First-principles data

1. CaAl2Se4 [Cccm]: r2SCAN+rVV10 cell volume per atom 24.9 Å3/atom
2. Mo2InC [P-6m2]: HSE cell volume per atom 14.2 Å3/atom
3. ScNi2Sb [P63/mmc]: PET-OMat-S (machine-learned potential) cell volume per atom 16.0 Å3/atom
4. ScHf3O2S2 [P3m1]: HSE cell volume per atom 14.1 Å3/atom
5. Y6BiAs5 [#12]: r2SCAN+rVV10 cell volume per atom 25.5 Å3/atom
6. CaO6Br2 [C2/c]: GGA-PBEsol cell volume per atom 14.9 Å3/atom
7. TmAlCO [#186]: r²SCAN cell volume per atom 12.8 Å3/atom
8. Sr4InO5 [#79]: r²SCAN cell volume per atom 16.8 Å3/atom